Simulation summary

r²SCAN+rVV10 shifted to the HSE06 gap predicts that monoclinic C$_{8}$H$_{5}$NiS$_{5}$ [No. 4] has a RI (long-wavelength limit) of 2.41, a clamped-ion dielectric permittivity ε(∞) of 5.80, a refractive index at a wavelength of 589 nm of 3.20, a birefringence in the long-wavelength limit of 1.103, a birefringence Δn at 589 nm of 3.134 and an energy at which direct absorption first reaches 1 per micrometre of 1.39 eV.

r²SCAN+rVV10 shifted to the HSE06 gap gives monoclinic C$_{10}$H$_{10}$ClNO [No. 4] a RI (long-wavelength limit) of 1.85, a clamped-ion dielectric permittivity ε(∞) of 3.42, a refractive index at a wavelength of 589 nm of 1.94, a birefringence in the long-wavelength limit of 0.397, a birefringence Δn at 589 nm of 0.462 and an Abbe value of 9.9.

r²SCAN+rVV10 shifted to the HSE06 gap gives hexagonal K$_{3}$Rh$_{2}$Cl$_{9}$ [No. 194] a RI (long-wavelength limit) of 1.91, a clamped-ion dielectric permittivity ε(∞) of 3.65, a refractive index at a wavelength of 589 nm of 1.98, a birefringence in the long-wavelength limit of 0.044, a birefringence Δn at 589 nm of 0.053 and an Abbe value of 17.

r²SCAN shifted to the HSE06 gap gives LaOS [I4/mmm] a RI (long-wavelength limit) of 2.17, a clamped-ion dielectric permittivity ε(∞) of 4.72, a refractive index at a wavelength of 589 nm of 2.24, a birefringence in the long-wavelength limit of 0.157, a birefringence Δn at 589 nm of 0.177 and an Abbe value of 22.

r²SCAN+rVV10 shifted to the HSE06 gap gives monoclinic Tl$_{2}$TiCl$_{4}$F$_{2}$ [No. 12] a RI (long-wavelength limit) of 2.08, a clamped-ion dielectric permittivity ε(∞) of 4.34, a refractive index at a wavelength of 589 nm of 2.19, a birefringence in the long-wavelength limit of 0.218, a birefringence Δn at 589 nm of 0.308 and an Abbe value of 11.

r²SCAN shifted to the HSE06 gap gives triclinic copper sulfate [No. 2] a RI (long-wavelength limit) of 1.72, a clamped-ion dielectric permittivity ε(∞) of 2.96, a refractive index at a wavelength of 589 nm of 1.76, a birefringence in the long-wavelength limit of 0.147, a birefringence Δn at 589 nm of 0.178 and an Abbe value of 25. Measurements on CuSO4 (orthorhombic) find a refractive index of 1.739 (single value listed).

r²SCAN+U shifted to the HSE06 gap gives tetragonal Ba$_{2}$FeTeO$_{6}$ [No. 139] a RI (long-wavelength limit) of 2.03, a clamped-ion dielectric permittivity ε(∞) of 4.12, a refractive index at a wavelength of 589 nm of 2.08, a birefringence in the long-wavelength limit of 0.015, a birefringence Δn at 589 nm of 0.017 and an energy at which direct absorption first reaches 1 per micrometre of 3.73 eV.

r²SCAN shifted to the HSE06 gap gives triclinic SrNpO$_{2}$(SeO$_{3}$)$_{2}$ [No. 2] a RI (long-wavelength limit) of 1.83, a clamped-ion dielectric permittivity ε(∞) of 3.36, a refractive index at a wavelength of 589 nm of 1.87, a birefringence in the long-wavelength limit of 0.074, a birefringence Δn at 589 nm of 0.091 and an Abbe value of 27.

r²SCAN shifted to the HSE06 gap predicts that rhombohedral Na$_{4}$Zr$_{3}$S$_{8}$ [No. 166] has a RI (long-wavelength limit) of 2.41, a clamped-ion dielectric permittivity ε(∞) of 5.82, a refractive index at a wavelength of 589 nm of 2.82, a birefringence in the long-wavelength limit of 0.251, a birefringence Δn at 589 nm of 0.602 and an energy at which direct absorption first reaches 1 per micrometre of 2.09 eV.

r²SCAN+rVV10 shifted to the HSE06 gap gives orthorhombic FrRb$_{2}$PtO$_{2}$ [No. 58] a RI (long-wavelength limit) of 1.97, a clamped-ion dielectric permittivity ε(∞) of 3.88, a refractive index at a wavelength of 589 nm of 1.93, a birefringence in the long-wavelength limit of 0.083, a birefringence Δn at 589 nm of 0.134 and an energy at which direct absorption first reaches 1 per micrometre of 1.71 eV.

r²SCAN+rVV10 shifted to the HSE06 gap gives triclinic C$_{6}$H$_{9}$BrN$_{2}$O$_{6}$P$_{2}$ [No. 2] a RI (long-wavelength limit) of 1.72, a clamped-ion dielectric permittivity ε(∞) of 2.96, a refractive index at a wavelength of 589 nm of 1.76, a birefringence in the long-wavelength limit of 0.327, a birefringence Δn at 589 nm of 0.381 and an Abbe value of 22.

r²SCAN+U shifted to the HSE06 gap predicts that monoclinic Ca$_{2}$WMoO$_{6}$ [No. 12] has a RI (long-wavelength limit) of 2.32, a clamped-ion dielectric permittivity ε(∞) of 5.40, a refractive index at a wavelength of 589 nm of 2.44, a birefringence in the long-wavelength limit of 0.029, a birefringence Δn at 589 nm of 0.093 and an energy at which direct absorption first reaches 1 per micrometre of 1.78 eV.

r²SCAN+rVV10 shifted to the HSE06 gap gives orthorhombic lead(II) oxide a RI (long-wavelength limit) of 2.46, a clamped-ion dielectric permittivity ε(∞) of 6.03, a refractive index at a wavelength of 589 nm of 2.62, a birefringence in the long-wavelength limit of 0.087, a birefringence Δn at 589 nm of 0.123 and an Abbe value of 11. Experiment gives it a refractive index of 2.61 (massicot, at 589 nm) and a size of the birefringence of 0.2 (massicot).

r²SCAN+U+rVV10 shifted to the HSE06 gap gives orthorhombic Rb$_{4}$NiSbCl$_{12}$ [No. 65] a RI (long-wavelength limit) of 2.06, a clamped-ion dielectric permittivity ε(∞) of 4.23, a refractive index at a wavelength of 589 nm of 1.58, a birefringence in the long-wavelength limit of 0.279, a birefringence Δn at 589 nm of 0.746 and an energy at which direct absorption first reaches 1 per micrometre of 1.28 eV.

r²SCAN shifted to the HSE06 gap gives MnLi2H5 [Pmn21, #31] a RI (long-wavelength limit) of 2.95, a clamped-ion dielectric permittivity ε(∞) of 8.69, a refractive index at a wavelength of 589 nm of 2.64, a birefringence in the long-wavelength limit of 0.726, a birefringence Δn at 589 nm of 0.908 and an energy at which direct absorption first reaches 1 per micrometre of 1.51 eV.

r²SCAN+rVV10 shifted to the HSE06 gap gives KAlSnS4 [I-4] a RI (long-wavelength limit) of 2.10, a clamped-ion dielectric permittivity ε(∞) of 4.43, a refractive index at a wavelength of 589 nm of 2.20, a birefringence in the long-wavelength limit of 0.104, a birefringence Δn at 589 nm of 0.115 and an Abbe value of 16.